Calculated properties

Formula & Space group & Theory & Result \\
\hline
SnCl2 & Fm-3m & r²SCAN+rVV10 & volume of the conventional unit cell 323.9 Å³; number of atoms in the cell 12 \\
lithium manganese fluoride Li2MnF5 & C2/c & r²SCAN+U & volume of the conventional unit cell 335.4 Å³; number of formula units Z 4 \\
potassium cadmium antimonide KCd4Sb3 & P4/mmm & r²SCAN+SOC & volume of the unit cell (Z = 1) 249.3 Å³ \\
CsSrAu4 intermetallic & P6/mmm & DFT (r2SCAN) & conventional cell volume 176.2 Å³; number of atoms in the cell 6 \\
Li(NH3)I & Cmc2_1 & vdW-DF3-opt2 & conventional cell volume (24 atoms) 378.7 Å³; volume per atom 15.78 Å³ \\
Rh7Pt intermetallic & Fm-3m & PET-OMAD-S (machine-learned potential) & unit cell volume (Z = 4) 437.3 Å³; volume per atom 13.66 Å³ \\
Ta5Sb & P-62m & DFT (r2SCAN) & volume of the unit cell (6 atoms) 112.0 Å³; volume per atom 18.66 Å³ \\
scandium titanium vanadium nitride ScTiVN3 & P3m1 & DFT (r2SCAN) & unit cell volume (6 atoms) 59.28 Å³ \\
MgAg2SnTe3Se & Cm & DFT (r2SCAN) & unit cell volume (16 atoms) 511.0 Å³; volume per atom 31.94 Å³ \\
K4ZnPdS4 & Pccm & DFT (r2SCAN) & volume of the unit cell 514.6 Å³; number of formula units Z 2 \\
MgHg3Te4 & P-43m & DFT-LDA & cell volume V 263.6 Å³; number of atoms in the cell 8 \\
Cs2CdGeTe4 & I-42m & DFT (r2SCAN) & cell volume V 631.5 Å³; number of formula units Z 2; volume per atom 39.47 Å³ \\
La2PtAl3 intermetallic & R-3m & optB88-vdW & conventional cell volume (hexagonal axes, Z = 3) 390.4 Å³; volume per atom 21.69 Å³ \\
Tl6SbI3 & Fm-3m & DFT (PBE) & volume of the unit cell (Z = 4) 2335 Å³; volume per atom 58.38 Å³ \\
ScAlIn & F-43m & SevenNet-l3i5 (machine-learned potential) & conventional cell volume 287.7 Å³; number of atoms in the cell 12 \\
cubic double perovskite Ba2CaOsO6 & - & PET-OMat-S (machine-learned potential) & unit cell volume (40 atoms) 604.8 Å³ \\
IrOF4 & C2/c & HSE06+D3 & cell volume V 336.0 Å³; number of atoms in the cell 24 \\
barium zinc oxysulfide & Cmcm & DFT-LDA & volume of the unit cell 296.9 Å³; number of atoms in the cell 16 \\
TiMo intermetallic & Pm-3m & EAM (force field) & cell volume V 32.75 Å³; number of formula units Z 1; volume per atom 16.38 Å³ \\
SnSi2O6 & C222 & DFT (PBEsol) & cell volume 291.7 Å³; number of atoms in the cell 18; volume per atom 16.21 Å³ \\
Nb2Mo4IrPt intermetallic & Pm & DFT (PBEsol) & conventional cell volume (8 atoms) 125.6 Å³ \\
Cs4H4TeS3 & Cm & r²SCAN+D3(BJ) & unit cell volume (24 atoms) 693.6 Å³ \\
In2SeS2 & R-3m & r²SCAN+rVV10 & unit-cell volume (hexagonal axes) 350.1 Å³; number of atoms in the cell 15 \\
Ga4AlN4As & Imm2 & DFT (PBEsol) & unit-cell volume 260.0 Å³; number of formula units Z 2 \\